Simulation summary

Task: estimate the r2SCAN+U result for ScNpO$_3$ in Pnma.
Answer: average volume of scandium atoms by Bader partitioning 8.1 Å3, average volume of neptunium atoms by Bader partitioning 18.3 Å3 and average volume of oxygen atoms by Bader partitioning 12.9 Å3